Simulation summary

crystal, symmetry, case, functional, phonon frequency at which cumulative κ_lat reaches 50% of the total [cm⁻¹], phonon frequency at which cumulative κ_lat reaches 90% of the total [cm⁻¹]
YF3, P-3c1, at 300 K, r2SCAN, 74, 214
TaIr7, Fm-3m, for T = 300 K, r2SCAN, 108, 145